Simulation summary

Formula, Symmetry, System, Method, Remark, Result
Ag2 Gd1, I4/mmm, -, vdW-DF-cx, -, formation energy -0.30 eV/atom
Co1 Rh5 V6, Immm, -, r²SCAN, -, plasma frequency 4.55 eV; Fermi-surface rms average of vF 3.28 ×10⁵ m/s; interconnect figure of merit ρλ 8.78 ×10⁻¹⁶ Ω m²; lowest free-carrier plasma energy 4.14 eV; max. plasma freq. 5.04 eV; product of bulk resistivity and mean free path (ρ0λ) along the optimal axis 6.82 ×10⁻¹⁶ Ω m²
clinopyroxene magnesium metagermanate, C2/c, -, r²SCAN, -, Mg root mean square displacement (1D RMSD) at 0 K 0.050 Å; Ge root mean square displacement (1D RMSD) at 0 K 0.034 Å; O root mean square displacement (1D RMSD) at 0 K 0.053 Å
Ba2 Gd1 O6 U1, C2/m, -, HSE, -, size of the largest magnetic moment inside any gadolinium atomic sphere 6.86 μ_B; size of the largest magnetic moment inside any uranium atomic sphere 0.88 μ_B
Ti2Br4ICl, Pm, -, DFT-LDA, doubtful: it includes the strain energy of another functional's geometry, formation energy -1.56 eV/atom
Pd2 Te3, P-3m1, -, GGA-PBEsol, -, cell volume per atom 22.7 Å³ per atom
potassium oxopentachloromolybdate(V), Pnma, "(100) facet, half a plane of Cl termination above Cl, from the bulk band edges", r2SCAN+rVV10, -, CBM depth below vacuum 4.78 eV
TiTe2 contact to ZrSe2 monolayer, -, -, r2SCAN+rVV10 with HSE06 band edges, "this method failed a lab check: a barrier's change between two contacts, against spectra", barrier height ΦBn 0.276 eV; barrier height ΦBp 0.767 eV
(110) Au2 Ca5 surface, C2/c, Ca termination above Au, r²SCAN, -, surface energy per unit area 0.72 J m-2
O4 Sn1 Zr1, C2/c, -, SevenNet-0+D3(BJ) (machine-learned potential), -, cell volume per atom 11.8 Å³ per atom
half-Heusler VCoGe, -, "neutral vanadium on the Co site, 24-atom host supercell", r²SCAN, -, theoretical widest band gap in the vicinity of the Fermi level 0.238 eV; theoretical energy separation between the highest filled and lowest empty states 0.238 eV
H3 I1 Si1, Pmn21, at a pressure of 4.5 GPa, HSE06+BSE, -, index of refraction n at a wavelength of 589 nm accounting for electron-hole attraction 2.321